LaInS2 [R-3m] (at a pressure of 1 GPa) was studied in HSE06, where its electron effective mass equals 0.99 m_e.